First-principles data

PBEsol+DMFT at 600 K with a fixed double counting, paramagnetic gives hexagonal Sc4CoC2O (space group #194) (double counting: fixed, kelvin: 600) an Eg (DMFT, paramagnetic) of 0.0 eV, a mass enhancement m*/m from DFT+DMFT of 2.2, a DMFT electronic specific heat coefficient per formula unit of 12.2 mJ/(mol K²), a max. long-lived local moment mz (DMFT, PM phase) of 0.5 μB and a largest unscreened (instantaneous) local moment along one axis within DMFT of 1.47 μB.
PBEsol+DMFT at 600 K, paramagnetic predicts that rhombohedral AlCrO3 (space group #161) (double counting: following, kelvin: 600) has an Eg (DMFT, paramagnetic) of 3.2 eV, a max. long-lived local moment mz (DMFT, PM phase) of 2.9 μB and a largest unscreened (instantaneous) local moment along one axis within DMFT of 3.08 μB.